crystal  space group  case  theory  remark  calculated direct gap E$_g$,dir [eV]  lab value
GaAl3As4  R3m  on the lattice of InAl3As4  TPSS  -  1.075  unstrained Ga0.25Al0.75As (alloy, F-43m): smallest direct gap 2.42 eV (300 K, Schottky barrier photoresponse)
zinc-blende GaAs  F-43m  +1.2% uniaxial strain along [110]  HSE06@PBE  -  1.144  unstrained GaAs (F-43m): band gap 1.4 eV (300 K)
B$_2$NAs  P$\bar{4}$m2  -1% biaxial strain in the (001) plane  r2SCAN  doubtful: the gap is so narrow that the bands may be crossed or inverted  0.129  -
InAlP$_2$  P$\bar{4}$m2  +0.8% biaxial strain in the (100) plane  GLLB-SC  -  2.785  Al0.5In0.5P (alloy, F-43m): smallest direct gap 2.61 eV (film, 6e+17 carriers per cm³, p-type cladding layer in laser structure, photoreflectance)